Computed values

With DFT-r2SCAN, we obtain for Ta2TiSi3C6 (P3m1) (+3% biaxial strain in the (11-20) plane, other dimensions held) a nearest-neighbor distance averaged over all atoms of 1.990 Å, a shortest Ti–neighbor distance in the first coordination shell of 2.021 Å and a longest Ti bond length in the first coordination shell of 2.198 Å.
With DFT-PBEsol, we obtain for Hf2NbC2N (I4mm) (on the lattice of Hf2ZrC2N) a nearest-neighbor distance averaged over all atoms of 2.270 Å and a mean Nb-site bond distance (CN = 6) of 2.296 Å.
With DFT-r2SCAN, we obtain for stannite copper zinc tin sulphide (+3% [100] uniaxial strain, lateral dimensions fixed) a nearest-neighbor distance averaged over all atoms of 2.344 Å, a shortest Zn–neighbor distance in the first coordination shell of 2.374 Å and a longest Zn bond length in the first coordination shell of 2.374 Å.
With DFT-r2SCAN, we obtain for HfTaV2C4 (C2/m) (+4.5% [100] uniaxial strain, lateral dimensions fixed) a nearest-neighbor distance averaged over all atoms of 2.161 Å, a shortest Hf–neighbor distance in the first coordination shell of 2.265 Å and a longest Hf bond length in the first coordination shell of 2.287 Å.
With DFT-r2SCAN, we obtain for CsRbLi2Br4 (Imm2) (+2.4% shear strain between [100] and [010]) a nearest-neighbor distance averaged over all atoms of 2.780 Å, a shortest Li–neighbor distance in the first coordination shell of 2.479 Å and a longest Li bond length in the first coordination shell of 2.611 Å.
Calculations on a LaAgOSe(101) slab (P4/nmm) (11.2 Å thick film) with DFT-HSE06 yield a nearest-neighbor distance averaged over all atoms of 2.492 Å, a slab thickness d between the centres of the outermost atoms of 9.906 Å and a closest atom–atom distance of 2.199 Å.
Calculations on the (0001) surface of W3Mo2 (R-3m) (4.5 Å film) with DFT-r2SCAN yield a nearest-neighbor distance averaged over all atoms of 2.469 Å, a slab thickness d between the centres of the outermost atoms of 3.074 Å and a closest atom–atom distance of 2.404 Å.
With DFT-PBEsol, we obtain for TbMnSb2 (P4/nmm) ((001)-plane biaxial strain: +2.4%, cell clamped out of plane) a nearest-neighbor distance averaged over all atoms of 2.920 Å, a shortest Mn–neighbor distance in the first coordination shell of 2.687 Å and a longest Mn bond length in the first coordination shell of 3.361 Å.
With DFT-PBEsol, we obtain for TlNO3 (R3m) (on the lattice of KNO3) a nearest-neighbor distance averaged over all atoms of 1.576 Å and a mean Tl-site bond distance (CN = 9) of 2.857 Å.
Calculations on Ga2AlB3N2P4 (Cm) ((001)-plane biaxial strain: +1.5%, cell clamped out of plane) with DFT-HSE06 yield a nearest-neighbor distance averaged over all atoms of 1.882 Å, a shortest Al–neighbor distance in the first coordination shell of 2.222 Å and a longest Al bond length in the first coordination shell of 2.277 Å.
Calculations on TbPdC2 (Amm2) (at the lattice parameters of TbNiC2) with DFT-PBEsol yield a nearest-neighbor distance averaged over all atoms of 1.793 Å and a mean Pd-site bond distance (CN = 4) of 1.948 Å.
Calculations on barium calcium tantalate (P-3m1) (+3% [1-100]/[11-20] shear strain) with DFT-r2SCAN yield a nearest-neighbor distance averaged over all atoms of 2.171 Å, a shortest Ca–neighbor distance in the first coordination shell of 2.244 Å and a longest Ca bond length in the first coordination shell of 2.295 Å.
With DFT-r2SCAN, we obtain for Hg5SnSe5Te (Pmm2) (at the lattice parameters of Hg5ZnSe5Te) a nearest-neighbor distance averaged over all atoms of 2.645 Å and a mean Sn-site bond distance (CN = 4) of 2.903 Å.
With DFT-r2SCAN, we obtain for a NbPd3Zn2(110) slab (P4/mmm) (4.0 Å thick film) a nearest-neighbor distance averaged over all atoms of 2.632 Å, a slab thickness d between the centres of the outermost atoms of 2.150 Å and a closest atom–atom distance of 2.625 Å.
With DFT-r2SCAN, we obtain for a V7Cr(100) slab (I4/mmm) (10.4 Å thick film) a nearest-neighbor distance averaged over all atoms of 2.475 Å, a slab thickness d between the centres of the outermost atoms of 8.251 Å and a closest atom–atom distance of 2.405 Å.
Calculations on a Co4NiAl3(11-20) slab (R3m) (6.5 Å thick film) with DFT-PBEsol yield a nearest-neighbor distance averaged over all atoms of 2.354 Å, a slab thickness d between the centres of the outermost atoms of 5.859 Å and a closest atom–atom distance of 2.284 Å.
With DFT-r2SCAN, we obtain for BaPdO3 (P6322) (at the lattice parameters of CaPdO3) a nearest-neighbor distance averaged over all atoms of 2.046 Å and a mean Ba-site bond distance (CN = 6) of 2.420 Å.
With DFT-r2SCAN, we obtain for copper aluminum selenide (P-4m2) (at the lattice parameters of CuAlS2) a nearest-neighbor distance averaged over all atoms of 2.276 Å and a mean Se-site bond distance (CN = 4) of 2.283 Å.
With DFT-r2SCAN, we obtain for Co2Al3 (P-3m1) ((11-20)-plane biaxial strain: +2%, cell clamped out of plane) a nearest-neighbor distance averaged over all atoms of 2.428 Å, a shortest Co–neighbor distance in the first coordination shell of 2.419 Å and a longest Co bond length in the first coordination shell of 2.739 Å.
With DFT-r2SCAN, we obtain for divanadium pentoxide (Pbam) (+1.5% [010]/[001] shear strain) a nearest-neighbor distance averaged over all atoms of 1.694 Å, a shortest O–neighbor distance in the first coordination shell of 1.630 Å and a longest O bond length in the first coordination shell of 1.802 Å.
With DFT-HSE06, we obtain for Ba2SrTa2O8 (R-3m) (on the lattice of Ba2SrV2O8) a nearest-neighbor distance averaged over all atoms of 1.985 Å and a mean Ta-site bond distance (CN = 4) of 1.831 Å.
Calculations on Nb7Co6 (R-3m) (+1.5% uniaxial strain along [11-20], other dimensions held) with DFT-r2SCAN yield a nearest-neighbor distance averaged over all atoms of 2.535 Å, a shortest Nb–neighbor distance in the first coordination shell of 2.504 Å and a longest Nb bond length in the first coordination shell of 3.176 Å.